Pd8Pt2Bi (C2/m); r2SCAN meta-GGA; ρλ along the worst axis: 16.5 ×10⁻¹⁶ Ω m²
tetragonal BaZnAl3 (I4mm, no. 107); r2SCAN meta-GGA; ρλ along the worst axis: 26.0 ×10⁻¹⁶ Ω m²